Simulation summary

When Cu2GeTe3 (Imm2) is calculated with PBEsol with spin–orbit coupling, the energy below which phonons contribute half of the electrical resistivity at 77 K is 6.5 meV. We ran r²SCAN on SrPdGa3 (Cmcm) and found that its energy below which phonons contribute half of the electrical resistivity at 77 K is 12 meV.